First-principles data

Formula, Space group, Functional, Result
MgNiO₃, R3̄, r2SCAN+U, volume of the unit cell (hexagonal axes) 278.7 Å³; number of formula units Z 6; volume per atom 9.290 Å³
CsRbMg₂As₂, P4mm, GGA-PBEsol, volume of the unit cell 175.3 Å³; number of atoms in the cell 6
Mn₂Au₆Zn, P4₂/mnm, r²SCAN, volume of the unit cell 298.4 Å³; number of atoms in the cell 18
Sr2Bi2O2Te3, C2/m, GGA-PBEsol, volume of the unit cell (18 atoms) 493.5 Å³
VWO₅, P4/nmm, GGA-PBE, volume of the unit cell (Z = 2) 215.2 Å³
LaMn4Al8, I4/mmm, r²SCAN, volume of the unit cell 420.9 Å³; number of atoms in the cell 26
Cu₂CdTiSe₄, I4̄2m, r²SCAN, volume of the unit cell 373.2 Å³; number of formula units Z 2
CaNi₃In₂, P6/mmm, GGA-PBEsol, volume of the unit cell (6 atoms) 103.4 Å³
Sr₂IrPtIn₄, Amm2, GGA-PBEsol, volume of the unit cell (Z = 2) 378.2 Å³; volume per atom 23.64 Å³
ScHf₃N₅, Cm, r2SCAN+rVV10, volume of the unit cell (18 atoms) 228.6 Å³
ZrAl3-type Pd₃In, I4/mmm, PET-OMat-S (machine-learned potential), volume of the unit cell (16 atoms) 263.0 Å³
Pd₆Co, C2/m, r²SCAN, volume of the unit cell (Z = 2) 203.8 Å³